compound, space group, theory, remark, result
BiO6Y3, No. 1, r2SCAN+rVV10, -, volume of the conventional unit cell 1231 Å³; number of atoms in the cell 80; volume per atom 15.39 Å³
Ge(AsO4)(OH)·H2O, No. 2, r2SCAN+rVV10, -, volume of the conventional unit cell (Z = 2) 219.1 Å³
Cu12AlAg3, Immm, EAM (force field), doubtful: it relaxed to a cell whose proportions differ from the given one's by over 8%, volume of the conventional unit cell (Z = 2) 431.2 Å³; volume per atom 13.47 Å³
Ag2Cl4Zn, No. 82, SevenNet-0 (machine-learned potential), -, volume of the conventional unit cell (14 atoms) 389.3 Å³
As4MgSi2Zn, No. 82, PET-OMat-S (machine-learned potential), -, volume of the conventional unit cell (16 atoms) 371.1 Å³
NbO4Sb, No. 123, PBEsol, -, volume of the conventional unit cell 66.07 Å³; number of formula units Z 1; volume per atom 11.01 Å³
Br2I2In2KNa, No. 10, PBEsol, -, volume of the conventional unit cell 289.5 Å³; number of formula units Z 1; volume per atom 36.19 Å³
Cu2Mg3Rh, No. 123, r2SCAN, -, volume of the conventional unit cell (Z = 1) 90.12 Å³; volume per atom 15.02 Å³
AuFSr, No. 129, HSEsol, -, volume of the conventional unit cell (Z = 2) 120.8 Å³
β1-Cu3Al, Fm-3m, r2SCAN, -, volume of the conventional unit cell (16 atoms) 193.3 Å³
AsAu2NiSr, No. 129, PBE, -, volume of the conventional unit cell 210.1 Å³; number of formula units Z 2
AuGaTe2, I-42d, r2SCAN, -, volume of the conventional unit cell 481.2 Å³; number of atoms in the cell 16; volume per atom 30.08 Å³
CTeZr3, No. 63, r2SCAN, -, volume of the conventional unit cell (Z = 4) 377.2 Å³; volume per atom 18.86 Å³
beta-cobalt(II) pyroarsenate, -, HSE06, -, volume of the conventional unit cell 264.2 Å³; number of atoms in the cell 22
Ag5Ga24InSe40, No. 1, r2SCAN+rVV10, -, volume of the conventional unit cell (70 atoms) 1719 Å³
Pd6SbTa, No. 123, PBEsol, -, volume of the conventional unit cell 123.7 Å³; number of atoms in the cell 8; volume per atom 15.47 Å³